RbB2F7 [P1] by r2SCAN+rVV10 -> lowest zone-centre optical mode frequency 27 cm-1, highest zone-centre vibrational frequency including the LO shift 1311 cm-1
K2Sc2GeSe5 [R3m, rhombohedral] by r2SCAN+rVV10 -> lowest zone-centre optical mode frequency 40 cm-1, highest zone-centre vibrational frequency including the LO shift 301 cm-1
bismuth oxyiodate [Pca21, orthorhombic] by r2SCAN+rVV10 -> lowest zone-centre optical mode frequency 48 cm-1, highest zone-centre vibrational frequency including the LO shift 779 cm-1, smallest principal static dielectric constant 17.53
Li3Ge2Cl7 [P-1, triclinic] by r2SCAN+rVV10 -> lowest zone-centre optical mode frequency 51 cm-1, highest zone-centre vibrational frequency including the LO shift 396 cm-1, mean wavenumber of the polar vibrational modes 64 cm-1